Simulation summary

Q: What does DFT-PBEsol give for a neutral Nb vacancy in TaNb2CN2 [P-6m2] (under +1.5% of biaxial strain in the (0001) plane (on the ordered crystal's own axes), 24-atom cell, from the pure elements)?
A: The formation enthalpy is 4.33 eV.

Task: estimate the DFT-HSE06 result for the (100) surface of SnSi2Ge3 [Pmn21] (6.1 Å film, hydrogen-capped).
Answer: calculated lowest direct band-gap energy E_dir 2.150 eV

Q: What does PBEsol+DMFT at 600 K with a fixed double counting, paramagnetic give for AlBe₈Mo₃ [R3m]?
A: The E_g (DMFT, paramagnetic) is 0.0 eV, the DMFT mass renormalization is 1.1, the Sommerfeld parameter γ per f.u. in dynamical mean-field theory (DMFT) is 15.4 mJ/(mol K²), the largest instantaneous local magnetic moment along one axis from DMFT is 1.72 μ_B and the largest persistent on-site moment along one axis in the paramagnetic DMFT solution is 0.2 μ_B.

Task: estimate the r²SCAN+rVV10 result for GeILa [P-3m1].
Answer: energy per unit area required to peel a layer from the bulk 13.5 meV Å⁻² and exfoliation energy per unit area without the van der Waals term 2.1 meV Å⁻²

Q: What does r²SCAN+rVV10 give for H₅La₂ [R-3m]?
A: The V/N is 12.6 Å³ per atom.

Task: estimate the r²SCAN+rVV10 result for Po₂Ru [P2₁/m].
Answer: crystallographic density D_x 10.73 g/cm3, energy above the convex hull of competing phases 24 meV per atom, cohesive energy (E_coh) 3.90 eV per atom and electronic DOS g(E_F) 0.30 per eV per atom

Task: estimate the linear response in r²SCAN result for Be₂CuPt [I4/mmm].
Answer: electron-phonon coupling constant λ (r2SCAN) 0.56

Q: What does a fit to the RPA's screening (on r²SCAN's bands) give for AsBiCs₂Sr₂ [P4mm]?
A: The screening wavenumber is 1.07 Å⁻¹.

Q: What does DFT-PBEsol give for B11 AgZr [P4/nmm] (P = 6 GPa)?
A: The lattice parameter a is 3.398 angstrom, the length of lattice vector c is 6.421 angstrom, the crystallographic density D_x is 8.921 g/cm3, the ⟨d_NN⟩ is 2.836 angstrom, the shortest Zr–neighbor distance in the first coordination shell is 2.863 angstrom and the longest Zr–X distance (X = first-shell neighbor) is 3.407 angstrom.
In experiments on AgZr (TiCu type (B11), P4/nmm) at ambient pressure, a = 3.47 Å.

Task: estimate the DFT-r2SCAN result for CaRe₂Si₂ [I4/mmm].
Answer: crystallographic density D_x 9.01 g/cm3, cohesive energy (E_coh) 5.64 eV per atom and electronic DOS g(E_F) 0.57 per eV per atom

Task: estimate the r²SCAN+rVV10 result for rubidium tin trichloride (RbSnCl₃) [Cmcm].
Answer: E_f -1.66 eV per atom

Task: estimate the PET-OMat-S (machine-learned potential) result for CNTiV [P3m1].
Answer: frequency of the lowest Γ-point optical mode (negative values denote imaginary frequencies) 240.1 1/cm

Q: What does DFT-PBEsol give for Re₇Ta₃ [P3m1] (P = 4 GPa)?
A: The calculated band gap E_g is 0.00 eV.

Task: estimate the revTPSS result for Sn4S7Se [R3m].
Answer: calculated band gap E_g 1.08 eV

Task: estimate the HSE06@PBE result for CaP₂Zn₂ [P-3m1] (P = 20 GPa).
Answer: calculated band gap E_g 1.28 eV

Q: What does isotropic Eliashberg theory in PBEsol give for Ni₆SbTe₂ [I4mm]?
A: The isotropic Eliashberg T_c is 0.0 K.

Task: estimate the r²SCAN+rVV10 result for AsBiSnTe [F-43m].
Answer: V/N 28.8 Å³ per atom

Task: estimate the DFT-PBEsol result for epsilon-titanium monoxide.
Answer: electrical resistivity at 300 K 23.7 μΩ cm
When TiO (phase not stated) is measured, the resistivity is 170 μΩ cm.

Q: What does DFT-HSE06 give for barium hydride (BaH₂) [Pnma]?
A: The calculated lowest direct band-gap energy E_dir is 4.379 eV.

Task: estimate the DFT-r2SCAN result for BaLaMoO₄ [I4mm].
Answer: largest local moment 1.35 μ_B and spontaneous magnetization 0.00 T

Task: estimate the DFT-HSE06 result for BaK₂SnTe₄ [I-42m].
Answer: calculated band gap E_g 1.57 eV

Task: estimate the DFT-r2SCAN result for Cd₄NaPt₂Sc [P4/mmm].
Answer: crystallographic density D_x 10.18 g/cm3, cohesive energy (E_coh) 2.99 eV per atom and electronic DOS g(E_F) 0.58 per eV per atom

Task: estimate the PET-OMAD-S (machine-learned potential) result for Pb₆SSe₃Te₂ [Cm].
Answer: G_H 17.10 GPa, VRH Young's modulus 44.63 GPa, Γ-point frequency of the computational cell's topmost phonon branch 176.4 1/cm, alloy formation enthalpy from the Cm parent compounds Pb₂SSe and Pb₂TeSe 11.76 meV per atom, Hill-averaged Poisson ratio 0.305 and v_L (polycrystal) 2.743 km/s

Q: What does PET-OMat-S+D3(BJ) (machine-learned potential) give for CdCl2-type CdBr2 [R-3m] (+2.4% biaxial strain in the (0001) plane)?
A: The E(ε) − E(0) is 5.528 meV per atom and the mean in-plane stress σ_∥ (positive = tensile) is 1.222 GPa.